Computed values

When MgCaBaSbAs [#36] (at 600 K) is calculated with r2SCAN+rVV10, the lattice thermal conductivity κL of an individual 100 nm crystallite along the a axis is 1.0 W m⁻¹ K⁻¹, the lattice contribution to the thermal conductivity along b within one grain of size 100 nm is 0.65 W m⁻¹ K⁻¹ and the lattice contribution to the thermal conductivity along c within one grain of size 100 nm is 0.95 W m⁻¹ K⁻¹.
We ran r²SCAN on a neutral sulfur-site vacancy (VS) (site 1 of 4) in Hg3Cd3S4Te2 [#156] (48-atom cell) and found that its calculated energy separation between the highest filled and lowest empty states is 0.000 eV.